compound & symmetry & system & method & theoretical total in-gap energy width of surface states [eV] & theoretical extent of occupied surface states into the band gap [eV] & theoretical in-gap extent of unoccupied surface states below the bulk CBM [eV] \\
\hline
CuZn2GaS4 & I-42m & face: (1 1 0), atoms: as cut & a search for surface states (r2SCAN) & 1.09 & 0.30 & 0.80 \\
Ag3 Te3 Y1 & #148 & face: (1 0 1) & a search for surface states (r2SCAN+rVV10) & 0.00 & 0.00 & 0.00 \\
Al1 N1 & - & face: (1 1 0) & a search for surface states (r2SCAN) & 1.12 & 0.12 & 1.01 \\